Computed values

Task: estimate the r²SCAN+rVV10 result for a-Si₀.₉₂Y₀.₀₈O₁.₉₆ (remark: a learned potential made the glass).
Answer: density 2.460 g/cm³, Young's modulus 67.907 GPa, mean coordination of the cations 4.149, mean bond length 1.695 Å and formation energy -3.019 eV/atom